## Ti3O4 (Cmmm)
r2SCAN results
volume of the conventional unit cell: 142.4 Å³
number of formula units Z: 2
volume per atom: 10.17 Å³

## BaCuP (P6₃/mmc)
vdW-DF3-opt2 results
volume of the conventional unit cell (Z = 2): 137.9 Å³

## Ru₆Sn₅P (Immm)
PBEsol results
volume of the conventional unit cell: 377.4 Å³
number of atoms in the cell: 24

## layered LiRhO₂
r2SCAN+rVV10 results
volume of the conventional unit cell (hexagonal axes, Z = 3): 111.4 Å³

## Mg₂VF₈ (I-42m)
PBE+U results
volume of the conventional unit cell (Z = 2): 235.2 Å³

## Ti₁₃Si₃ (Pmm2)
r2SCAN results
volume of the conventional unit cell (16 atoms): 255.8 Å³
volume per atom: 15.99 Å³

## Rb4IrS4 (C2/m)
MACE-MPA-0 (machine-learned potential) results
remark: not the ground state
volume of the conventional unit cell: 597.4 Å³
number of atoms in the cell: 18

## Mg₃TiAg₄ (P4/mmm)
HSE06 results
volume of the conventional unit cell (8 atoms): 144.5 Å³
volume per atom: 18.07 Å³

## Ti₆CrMn₅ (Cmmm)
r2SCAN results
remark: doubtful
volume of the conventional unit cell (24 atoms): 339.1 Å³
volume per atom: 14.13 Å³

## SrMgGa₄ (P6/mmm)
SCAN+rVV10 results
volume of the conventional unit cell (Z = 1): 126.1 Å³

## alpha-RbN3 (I4/mcm)
PBEsol results
volume of the conventional unit cell: 293.2 Å³
number of atoms in the cell: 16

## HgZnSTe (R3m)
PET-OMat-S (machine-learned potential) results
volume of the conventional unit cell (hexagonal axes): 677.2 Å³
number of formula units Z: 6

## Cu₃AlTe₄ (I-42m)
PBEsol results
volume of the conventional unit cell (16 atoms): 409.2 Å³
volume per atom: 25.57 Å³

## CdB₂TiO₆ (R-3)
r2SCAN results
volume of the conventional unit cell (hexagonal axes, 30 atoms): 302.9 Å³

## ScZrV₂P₂ (I4mm)
r2SCAN+SOC results
volume of the conventional unit cell (12 atoms): 184.0 Å³

## Co9Ni2Ir (P-62m)
PBEsol results
volume of the conventional unit cell: 129.2 Å³
number of atoms in the cell: 12